DFT results

Within the learned potential PET-OMATPES, at its own relaxed structure and not DFT's, U2MnC2 in I4/mmm is found to have an equilibrium volume predicted by a machine-learned interatomic potential of 15.72 Å3/atom, a MLIP formation energy (MLIP-relaxed structures) of -0.269 eV/atom and a ΔE_MLIP vs. competing phases (all phases MLIP-relaxed) of -14 meV atom⁻¹.
Within r²SCAN, RbNbB2O6 in Pmn2_1 is found to have a total magnetic moment per atom of 0.0 μB/atom.